Formula; Symmetry; Case; Method; Remark; Result; measured
PdF2-type nickel fluoride; Pa-3, cubic; -; evGW0@r²SCAN; -; calculated bandgap 6.93 eV; NiF2 (P42/mnm): band gap 9.0 eV
TaNbW2Co8; P3m1; -; HISS+SOC; -; density of states within about 0.4 eV of the Fermi energy 0.566 states/eV per atom; -
monoclinic lithium triflate (LiCSO3F3); P21/c, monoclinic; -; r²SCAN+rVV10; -; "EFG V_zz (Li) -0.068 ×10²¹ V/m²; asymmetry parameter η of the Li EFG tensor 0.79; unsigned quadrupole coupling constant (QCC) of Li 0.066 MHz; maximum lithium nuclear quadrupole resonance (NQR) frequency 0.036 MHz; EFG V_zz (C) -3.17 ×10²¹ V/m²; asymmetry parameter η of the C EFG tensor 0.04"; -
Heusler ScCu2In; Fm-3m; -; DFT (r2SCAN); -; "wavelength of the dip in R(λ) 440 nm; reflectivity at the dip wavelength 32 %"; -
monoclinic Sr2NiBr6; P21/c, monoclinic; -; r²SCAN+U+rVV10; -; electron effective mass m* 28.00 m0; -
MgHfPd2; Fm-3m; +3% biaxial strain in the (111) plane; LAK; -; average volume per atom 18.3 Å³/atom; -
orthorhombic CaGe2O5; Pbam, orthorhombic; -; DFT (r2SCAN); -; "average linear thermal expansivity at T = 300 K 7.1 ×10⁻⁶ K⁻¹; linear thermal expansivity α averaged over the range 300–1000 K 8.7 ×10⁻⁶ K⁻¹; α_L (full QHA, 300 K) 7.2 ×10⁻⁶ K⁻¹; Grüneisen parameter γ at 300 K 1.21; thermal pressure coefficient γ_V at 300 K 3.3 MPa/K; zero-point volume expansion 0.83 % of volume"; -
orthorhombic La4TiSn8; Pmm2, orthorhombic; -; DFT (r2SCAN); -; "closest Ti–Sn contact distance 2.70 Å; closest Sn–Sn contact distance 2.95 Å; closest La–Sn contact distance 3.29 Å"; -
orthorhombic thallium lead iodide (TlPbI3); Cmcm, orthorhombic; (001) slab, half a layer of TlI termination above I; r²SCAN+rVV10; -; "shift of the outer Tl atoms toward the vacuum, relative to the slab midplane -0.57 Å; shift of the outer I atoms toward the vacuum, relative to the slab midplane 0.14 Å"; -
orthorhombic VWIr2; Cmmm, orthorhombic; -; DFT (r2SCAN); -; "average Bader charge of V 1.19 e; average Bader charge of W 0.86 e; average Bader charge of Ir -1.02 e"; -
tetragonal MgGa2SiAs4; I-42m, tetragonal; missing As atom (VAs), at the allowed chemical potentials that minimize its formation energy; r²SCAN with HSE06 band edges; -; formation energy with the Fermi level at midgap 2.72 eV; -
Ba2PdPtH8; C2/m; -; SCAN+rVV10; -; average volume per atom 13.9 Å³/atom; -
hexagonal Sc3CuAl3Sn2; P-62m, hexagonal; -; DFT (r2SCAN); -; "interband imaginary permittivity ε″ at 0.5 eV 22; interband imaginary permittivity ε″ at 0.75 eV 15; interband imaginary permittivity ε″ at 1 eV 27; interband imaginary permittivity ε″ at 1.25 eV 25; interband imaginary permittivity ε″ at 1.5 eV 27; interband imaginary permittivity ε″ at 2 eV 24"; -
Ge2As2Te5; P-3m1; Ir substituting for Ge, 1 in 8; hybrid DFT (HSE06); -; calculated max. energy gap near E_F 0.393 eV; -
orthorhombic MgScGaO4; Imma, orthorhombic; -; DFT (r2SCAN); -; "closest Ga–O contact distance 1.88 Å; closest Mg–O contact distance 2.09 Å; closest Sc–O contact distance 2.09 Å"; -
(001) low-temperature Mn4Al11 surface; -; -; DFT (r2SCAN); -; work function φ 4.32 eV; -
tetragonal Zn2SnSe4; I-42m, tetragonal; -; r²SCAN and r²SCAN+rVV10; -; static dielectric constant κ 10.0; -
In4Ga3P3As4; R3m; at 3 GPa; DFT-PBEsol; doubtful: the gap is so narrow that the bands may be crossed or inverted; calculated bandgap 0.10 eV; -
YZnPO; R-3m; -; DD-RSH-CAM with spin-orbit coupling; -; calculated difference between the lowest direct and fundamental band gaps (E_dir − E_g) in DD-RSH-CAM 0.05 eV; -
monoclinic Ti4PAsBiSb; P2/m, monoclinic; +3% biaxial (001) strain at constant perpendicular cell length; MACE-MPA-0 (machine-learned potential); without LO-TO splitting; highest Γ-point phonon frequency 362 1/cm; -
Cu3CrS4; I-42m; -; DFT (r2SCAN); -; "unsigned quadrupole coupling constant (QCC) of S 1.14 MHz; maximum sulfur nuclear quadrupole resonance (NQR) frequency 0.575 MHz"; -
1T-niobium disulfide; P-3m1, trigonal; Nb-site Au (AuNb), 1 out of 9; GFN1-xTB (tight binding); doubtful: it relaxed to a cell whose proportions differ from the given one's by over 8%; density of states within about 0.4 eV of the Fermi energy 0.900 states/eV per atom; -
tetragonal ZrAuCu; I4mm, tetragonal; -; DFT-PBEsol; -; "lattice constant a 3.407 Å; unit-cell edge length c 8.618 Å; mass density 11.68 g/cm^3; ⟨d_NN⟩ 2.753 Å"; -
monoclinic Pb2Zn2STe3; C2/m, monoclinic; -; DFT (r2SCAN); -; formation energy -0.40 eV atom⁻¹; -
Rb3Lu(BO3)2; P-3m1; -; DFT (r2SCAN); -; "2p orbital population per B atom (occupied states) 1.1; centre of gravity of the occupied B 2p states with respect to the top of the valence band -4.23 eV; 2p orbital population per O atom (occupied states) 5.0; centre of gravity of the occupied O 2p states with respect to the top of the valence band -2.58 eV"; -
orthorhombic MgSn2O3; Pnma, orthorhombic; -; DFT (r2SCAN); -; bulk modulus K 53 GPa; -
rhombohedral NiRhF6; R-3, rhombohedral; temp. 600 K; r²SCAN+U; -; "κ_L along a in a single 100 nm grain 3.6 W m⁻¹ K⁻¹; κ_L along b in a single 100 nm grain 3.6 W m⁻¹ K⁻¹; κ_L along c in a single 100 nm grain 5.0 W m⁻¹ K⁻¹"; -
monoclinic MgZn2Hg3Se4Te2; Cm, monoclinic; -; DFT (r2SCAN); -; electron effective mass m* 0.08 m0; -
Heusler Co2VSi; -; -; DFT (r2SCAN); -; "mean linear expansion coefficient α at 1000 K 9.6 ×10⁻⁶ K⁻¹; mean linear expansion coefficient α at 1300 K 9.7 ×10⁻⁶ K⁻¹"; -
rhombohedral SrAg3S3; R-3, rhombohedral; -; hybrid DFT (HSE06); -; calculated bandgap 0.00 eV; -
cerussite (lead carbonate); -; O-site Cl (ClO), 4c position, (x, y, z) = (0.1, 0.25, 0.59); hybrid DFT (HSE06); -; "(−1/+1) charge transition level above the VBM 2.89 eV; (−1/+1) charge transition level below the CBM 1.74 eV"; -
tetragonal Nb3TaRu4; P4/mmm, tetragonal; -; WC; -; density of states within about 0.2 eV of the Fermi energy 0.897 states/eV per atom; -